We ran DFT-r2SCAN on Ga₃As₂Sb (P2/m) and found that its unit cell volume (12 atoms) is 246.6 Å³. When Li₂MnCrO₄ (C2/c) is calculated with DFT-r2SCAN, the unit cell volume (32 atoms) is 284.2 Å³ and the volume per atom is 8.880 Å³. When Al₃PSb₂ (Imm2) is calculated with DFT-PBE, the unit cell volume is 323.7 Å³ and the number of formula units Z is 2. We ran r²SCAN+D3(BJ) on hafnium diselenide (Pnma) and found that its unit cell volume (Z = 4) is 244.6 Å³. We ran DFT-PBEsol on niobium iron antimonide half-Heusler and found that its unit cell volume (12 atoms) is 204.1 Å³. We ran DFT-r2SCAN on cadmium telluride (P6₂22) and found that its unit cell volume is 189.2 Å³ and its number of formula units Z is 3. We ran r²SCAN+D3(BJ)+SOC on C₆H₈N₂Se₂ (P2₁/c) and found that its unit cell volume is 413.6 Å³ and its number of atoms in the cell is 36. We ran DFT-PBEsol on zirconium monoboride (Pnma) and found that its unit cell volume (Z = 4) is 105.7 Å³.